Calculated properties

Mg₂(BO₃)F (Pnma), vacancy on the B sublattice (VB) | DFT-HSE06 | (2-/3-) CTL above the VBM: 4.09 eV | (2-/3-) CTL below the CBM: 2.45 eV
Ta₃GaC (Cmcm) | DFT-r2SCAN | E_f: -0.56 eV/atom
Ag₂GeTe₂Se (Cmc2₁) | DFT-HSE06 | calculated band gap: 0.59 eV
GaV3O9 (C2/c) | DFT-r2SCAN | shortest V–O distance: 1.66 Å | shortest Ga–O distance: 1.94 Å
La₆Bi₅Se (C2/m) | r2SCAN+rVV10 | G: 32.0 GPa | E: 80.6 GPa | Poisson ratio: 0.26 | density ρ: 7.74 g/cm3 | bulk modulus −V(∂P/∂V): 56.0 GPa | A^U: 1.6
Fe₆NiPt (Cmmm) | DFT-r2SCAN | G: 72.9 GPa | E: 194 GPa | Poisson ratio: 0.33 | density ρ: 9.91 g/cm3 | bulk modulus −V(∂P/∂V): 191 GPa | A^U: 1.7
CdIn₂GeAs₄ (I4̄2m), hole transport | HSE06 + spin-orbit coupling | highest power factor normalised by the relaxation time at 300 K: 6.8 ×10¹⁰ W/(m K² s) | highest power factor normalised by the relaxation time at 600 K: 25 ×10¹⁰ W/(m K² s) | highest power factor normalised by the relaxation time at 900 K: 48 ×10¹⁰ W/(m K² s)
Cs₄BeP₂ (R3̄m) | DFT (LDA) | directional harmonic mean hole mass ⟨1/mh*⟩⁻¹: 0.940 m_e | G_VRH: 7.86 GPa | Young's modulus (Voigt–Reuss–Hill average): 20.61 GPa | elastic constant C11: 31.09 GPa | elastic constant C12: 15.75 GPa | elastic constant C13: 7.66 GPa
Mg₂AuIn (Fm3̄m) | DFT-PBEsol | min. optical phonon freq. at Γ (imag. as negative): 60.04 cm⁻¹
MgY3C (Pm-3m) | HISS+SOC | min. optical phonon freq. at Γ (imag. as negative): 118.6 cm⁻¹
Sc₄Zn (I4/mmm) | DFT-r2SCAN | ρλ along the worst axis: 23.0 ×10⁻¹⁶ Ω m² | current spin polarization: 15 %
Cd3Mg2S3Se2 (R3m) | PET-OMat-S (machine-learned potential) | min. optical phonon freq. at Γ (imag. as negative): 29.15 cm⁻¹ | isotropic average of the lattice thermal conductivity tensor at 300 K: 7.959 W/mK | basal-plane (⊥ c) lattice thermal conductivity at T = 300 K: 8.885 W/mK | lattice thermal conductivity in the c direction at 300 K: 6.107 W/mK | directionally averaged lattice thermal conductivity at 300 K without isotope scattering: 8.194 W/mK
MgIrP (P21/c) | DFT-r2SCAN | mean interband ε″ (800–2500 nm): 22
La₁₆FeO₁₆Se₃S₈ (Cm) | DFT-r2SCAN (remark: the magnetic order is undecided) | magnetic moment: 0.09 Bohr magnetons per atom
Ag₄ScF₇ (C2/m) | r2SCAN + spin-orbit coupling | valence-band spin splitting Δv: 0.00 meV | valence-band spin-splitting coefficient α: 0.00 eV Å | conduction-electron spin splitting: 0.00 meV | conduction-band spin-splitting constant α: 0.00 eV Å
C4N5O3 (P-1), at 4.5 GPa | r2SCAN+D3(BJ) | electronic density of states near the Fermi level (within about 0.4 eV): 0.190 states/eV per atom
BiMnNbO₅ (P1̄) | r2SCAN+U | stiffness coefficient c11: 95.1 GPa | stiffness coefficient c12: 30.4 GPa | stiffness coefficient c13: 35.2 GPa | stiffness coefficient c22: 94.1 GPa | stiffness coefficient c23: 27.8 GPa | stiffness coefficient c33: 93.1 GPa
CsNiTc2O8 (P-1) | r2SCAN+U | Ni local moment: 1.61 μ_B | Tc local moment: -0.18 μ_B
1L SnS₂ supported on TaS₂ | r2SCAN+rVV10 with HSE06 band edges (remark: this method failed a lab check: a barrier's change between two contacts, against spectra) | Schottky barrier height for electrons: 1.09 eV | Schottky barrier height for holes: 1.37 eV
Ibam Ba2ZnAs2(010) on Fm-3m PbTe(110) | r2SCAN+rVV10 | work of interfacial separation: 0.62 J m-2 | shortest interatomic distance across the interface: 2.77 Å
CsRbHCl (R3m), +1.6% (0001) biaxial strain | DFT (LDA) | min. optical phonon freq. at Γ (imag. as negative): 58.47 cm⁻¹
RbSrIrH6 (F-43m) | DFT-r2SCAN | G: 16.4 GPa | E: 42.7 GPa | Poisson ratio: 0.30 | density ρ: 4.96 g/cm3 | bulk modulus −V(∂P/∂V): 35.5 GPa | A^U: 0.12
Ca2ZnSbAs (P21/m) | r2SCAN+rVV10 shifted to the HSE06 gap | refractive index (589 nm, 5° from c): 3.79 | refractive index at 589 nm nearly normal to the bc plane: 4.29 | refractive index for 589 nm light polarised parallel to the b-axis: 4.54
In₇Te₁₀ (R32) | r2SCAN+rVV10 and r2SCAN | Raman shift Δν̃ of the most intense peak: 129 cm⁻¹ | percentage of the total Raman spectral area in the strongest line: 26 | scattering efficiency of the strongest Raman line: 9000 ×10⁻⁹ per cm per sr | total Raman scattering efficiency S: 35000 ×10⁻⁹ per cm per sr | average high-frequency dielectric constant ε∞: 8.42